[DFT (r2SCAN)] La2Au4AlGe3 (P-4m2, #115): unscreened free-electron (Drude) plasma energy = 4.44 eV, unscreened plasma energy (minimum over polarisation directions) = 3.54 eV, lowest plasmon energy ħω_pl = 13.06 eV, total solar absorptance of an opaque surface = 44 %, luminous transmittance of a 10 nm thick film = 23 %, bandwidth of hyperbolic dispersion = 0.00 eV
[DFT (r2SCAN)] L12 Pt3Sn (Pm-3m): unscreened free-electron (Drude) plasma energy = 2.35 eV, total solar absorptance of an opaque surface = 43 %, luminous transmittance of a 10 nm thick film = 10 %, mean interband ε″ (800–2500 nm) = 19
[DFT (r2SCAN)] ZrTiAsP (P63mc, #186): unscreened free-electron (Drude) plasma energy = 2.71 eV, unscreened plasma energy (minimum over polarisation directions) = 2.11 eV, lowest plasmon energy ħω_pl = 19.11 eV, total solar absorptance of an opaque surface = 47 %, luminous transmittance of a 10 nm thick film = 26 %, bandwidth of hyperbolic dispersion = 0.00 eV
[DFT (r2SCAN)] YCuAs2 (I4/mmm, #139): unscreened free-electron (Drude) plasma energy = 5.26 eV, unscreened plasma energy (minimum over polarisation directions) = 1.25 eV, lowest plasmon energy ħω_pl = 16.67 eV, total solar absorptance of an opaque surface = 47 %, luminous transmittance of a 10 nm thick film = 34 %, bandwidth of hyperbolic dispersion = 0.93 eV
[DFT (r2SCAN)] Sc3RuB7 (Cmcm): unscreened free-electron (Drude) plasma energy = 2.11 eV, unscreened plasma energy (minimum over polarisation directions) = 1.89 eV, lowest plasmon energy ħω_pl = 20.00 eV, total solar absorptance of an opaque surface = 53 %, luminous transmittance of a 10 nm thick film = 28 %, bandwidth of hyperbolic dispersion = 0.00 eV
[r2SCAN+rVV10] Sr3CaY3Te8 (R-3m, #166): unscreened free-electron (Drude) plasma energy = 2.25 eV, unscreened plasma energy (minimum over polarisation directions) = 2.13 eV, lowest plasmon energy ħω_pl = 0.82 eV, above-plasmon transparency window width = 0.09 eV, total solar absorptance of an opaque surface = 77 %, luminous transmittance of a 10 nm thick film = 83 %
[DFT (r2SCAN)] Pt4GaAl3 (R3): unscreened free-electron (Drude) plasma energy = 2.98 eV, lowest plasmon energy ħω_pl = 19.73 eV, total solar absorptance of an opaque surface = 46 %, luminous transmittance of a 10 nm thick film = 24 %, bandwidth of hyperbolic dispersion = 0.00 eV, mean interband ε″ (800–2500 nm) = 26
[DFT (r2SCAN)] ZrPd6Pt5 (Immm, #71): unscreened free-electron (Drude) plasma energy = 3.70 eV, unscreened plasma energy (minimum over polarisation directions) = 3.32 eV, lowest plasmon energy ħω_pl = 22.31 eV, plasmonic quality factor −ε1/ε2 at 633 nm = 0.50, total solar absorptance of an opaque surface = 30 %, luminous transmittance of a 10 nm thick film = 19 %
[DFT (r2SCAN)] Y12Ni5In (Immm, #71): unscreened free-electron (Drude) plasma energy = 1.63 eV, unscreened plasma energy (minimum over polarisation directions) = 1.56 eV, lowest plasmon energy ħω_pl = 12.32 eV, plasmonic quality factor −ε1/ε2 at 633 nm = 0.13, total solar absorptance of an opaque surface = 43 %, luminous transmittance of a 10 nm thick film = 28 %
[DFT (r2SCAN)] ScPdZn2 (Cmcm, #63): unscreened free-electron (Drude) plasma energy = 4.58 eV, unscreened plasma energy (minimum over polarisation directions) = 3.27 eV, lowest plasmon energy ħω_pl = 12.59 eV, plasmonic quality factor −ε1/ε2 at 633 nm = 0.28, total solar absorptance of an opaque surface = 34 %, luminous transmittance of a 10 nm thick film = 25 %
[DFT (r2SCAN)] SrPtSi2 (Cmcm, #63): unscreened free-electron (Drude) plasma energy = 4.83 eV, unscreened plasma energy (minimum over polarisation directions) = 2.87 eV, lowest plasmon energy ħω_pl = 15.53 eV, plasmonic quality factor −ε1/ε2 at 633 nm = 0.07, total solar absorptance of an opaque surface = 44 %, luminous transmittance of a 10 nm thick film = 40 %
[DFT (r2SCAN)] BaMg2NiZn (P4/mmm, #123): unscreened free-electron (Drude) plasma energy = 3.33 eV, unscreened plasma energy (minimum over polarisation directions) = 3.14 eV, lowest plasmon energy ħω_pl = 9.92 eV, total solar absorptance of an opaque surface = 52 %, luminous transmittance of a 10 nm thick film = 24 %, bandwidth of hyperbolic dispersion = 0.00 eV
[DFT (r2SCAN)] Rh2HfGe (I4/mmm, #139): unscreened free-electron (Drude) plasma energy = 2.87 eV, unscreened plasma energy (minimum over polarisation directions) = 1.84 eV, lowest plasmon energy ħω_pl = 17.76 eV, total solar absorptance of an opaque surface = 47 %, luminous transmittance of a 10 nm thick film = 20 %, bandwidth of hyperbolic dispersion = 0.00 eV
[DFT (r2SCAN)] Sc4Co3Cu (P4/mmm, #123): unscreened free-electron (Drude) plasma energy = 4.42 eV, unscreened plasma energy (minimum over polarisation directions) = 4.01 eV, lowest plasmon energy ħω_pl = 13.96 eV, total solar absorptance of an opaque surface = 48 %, luminous transmittance of a 10 nm thick film = 30 %, bandwidth of hyperbolic dispersion = 0.00 eV
[DFT (r2SCAN)] Sr2Ni4GeAs3 (P-4m2): unscreened free-electron (Drude) plasma energy = 4.26 eV, unscreened plasma energy (minimum over polarisation directions) = 3.19 eV, lowest plasmon energy ħω_pl = 15.29 eV, plasmonic quality factor −ε1/ε2 at 633 nm = 0.48, total solar absorptance of an opaque surface = 43 %, luminous transmittance of a 10 nm thick film = 47 %
[DFT (r2SCAN)] La2Rh2In3 (C2/m): unscreened free-electron (Drude) plasma energy = 3.47 eV, unscreened plasma energy (minimum over polarisation directions) = 2.96 eV, lowest plasmon energy ħω_pl = 12.08 eV, total solar absorptance of an opaque surface = 44 %, luminous transmittance of a 10 nm thick film = 23 %, bandwidth of hyperbolic dispersion = 0.00 eV
[DFT (r2SCAN)] Hf2Ni3Ag (P4mm): unscreened free-electron (Drude) plasma energy = 4.10 eV, unscreened plasma energy (minimum over polarisation directions) = 3.21 eV, lowest plasmon energy ħω_pl = 12.90 eV, total solar absorptance of an opaque surface = 51 %, luminous transmittance of a 10 nm thick film = 30 %, bandwidth of hyperbolic dispersion = 0.00 eV
[DFT (r2SCAN)] La2Ru3Ge (R-3m, #166): unscreened free-electron (Drude) plasma energy = 3.32 eV, unscreened plasma energy (minimum over polarisation directions) = 3.26 eV, lowest plasmon energy ħω_pl = 12.11 eV, plasmonic quality factor −ε1/ε2 at 633 nm = 0.21, total solar absorptance of an opaque surface = 38 %, luminous transmittance of a 10 nm thick film = 21 %
[DFT (r2SCAN)] LaPt4GaAl2 (R-3m, #166): unscreened free-electron (Drude) plasma energy = 4.71 eV, unscreened plasma energy (minimum over polarisation directions) = 2.66 eV, lowest plasmon energy ħω_pl = 15.55 eV, plasmonic quality factor −ε1/ε2 at 633 nm = 0.47, total solar absorptance of an opaque surface = 37 %, luminous transmittance of a 10 nm thick film = 27 %
[DFT (r2SCAN)] Ba2Ir3PdSn4 (P-4m2, #115): unscreened free-electron (Drude) plasma energy = 3.42 eV, unscreened plasma energy (minimum over polarisation directions) = 1.71 eV, lowest plasmon energy ħω_pl = 11.82 eV, plasmonic quality factor −ε1/ε2 at 633 nm = 0.33, total solar absorptance of an opaque surface = 41 %, luminous transmittance of a 10 nm thick film = 36 %
[DFT (r2SCAN)] Zr2NiAs (P21/m, #11): unscreened free-electron (Drude) plasma energy = 2.97 eV, unscreened plasma energy (minimum over polarisation directions) = 1.90 eV, lowest plasmon energy ħω_pl = 17.71 eV, total solar absorptance of an opaque surface = 49 %, luminous transmittance of a 10 nm thick film = 32 %, bandwidth of hyperbolic dispersion = 0.00 eV
[DFT (r2SCAN)] Y3Cu8In (R3m, #160): unscreened free-electron (Drude) plasma energy = 2.72 eV, unscreened plasma energy (minimum over polarisation directions) = 2.47 eV, lowest plasmon energy ħω_pl = 12.53 eV, plasmonic quality factor −ε1/ε2 at 633 nm = 0.25, total solar absorptance of an opaque surface = 37 %, luminous transmittance of a 10 nm thick film = 24 %
[DFT (r2SCAN)] La4CoIn (C2/m, #12): unscreened free-electron (Drude) plasma energy = 1.87 eV, unscreened plasma energy (minimum over polarisation directions) = 1.69 eV, lowest plasmon energy ħω_pl = 10.66 eV, plasmonic quality factor −ε1/ε2 at 633 nm = 0.17, total solar absorptance of an opaque surface = 39 %, luminous transmittance of a 10 nm thick film = 22 %
[DFT (r2SCAN)] Pd9Zn2Sb (P4/mmm, #123): unscreened free-electron (Drude) plasma energy = 3.97 eV, unscreened plasma energy (minimum over polarisation directions) = 3.85 eV, plasmonic quality factor −ε1/ε2 at 633 nm = 0.39, total solar absorptance of an opaque surface = 35 %, luminous transmittance of a 10 nm thick film = 19 %, bandwidth of hyperbolic dispersion = 0.00 eV